Computed values

NaSnS₂ in R3̄m, No. 166; r2SCAN meta-GGA; states at the Fermi level 0.58 per eV per atom